{"formula": "HfTiN (hafnium titanium nitride)", "sg": "P3m1", "xc": "r2SCAN", "interstitial electron count per f.u.": 0.11}
{"formula": "SrFeC (strontium iron carbide)", "sg": "P4/nmm", "xc": "r2SCAN+rVV10", "interstitial electron count per f.u.": 0.19}
{"formula": "Sr5As3 (strontium arsenide)", "sg": "P6_3/mcm", "xc": "r2SCAN+rVV10", "interstitial electron count per f.u.": 0.38}
{"formula": "YScC (yttrium scandium carbide)", "sg": "C2/m", "xc": "r2SCAN+rVV10", "interstitial electron count per f.u.": 0.24}